DFT results

We ran DFT (r2SCAN) on TiTaAl2 [P4/mmm] and found that its ρ(300 K) is 14 μΩ-cm. We ran DFT (r2SCAN) on Ba2Ca3Si7 [P-62m] and found that its total magnetic moment per atom is 0.0 μB/atom.